CrPt$_6$P [P4/mmm]
functional: PBEsol
formation energy per atom: -0.07 eV/atom

Pb$_4$SnTe$_5$ [R$\bar{3}$m]
functional: HSE06
formation energy per atom: -0.43 eV/atom

B5P2AsSb2 [Imm2]
functional: r2SCAN+D3(BJ)
formation energy per atom: 0.02 eV/atom

LuBiB$_{15}$C$_{11}$N$_{15}$H$_{26}$Te$_3$ [P1]
functional: r2SCAN+rVV10
formation energy per atom: -0.74 eV/atom

Heusler Pd$_2$MnSn
functional: r²SCAN
formation energy per atom: -0.53 eV/atom

Cr$_5$Ta [P6/mmm]
functional: OFR2
formation energy per atom: 0.28 eV/atom

Rb$_5$Co$_2$O$_4$ [P$\bar{1}$]
functional: r²SCAN
formation energy per atom: -1.24 eV/atom

Cr$_4$Sn$_3$(BP$_3$O$_{12}$)(PO$_4$)$_5$ [Cm]
functional: r2SCAN+U
formation energy per atom: -2.25 eV/atom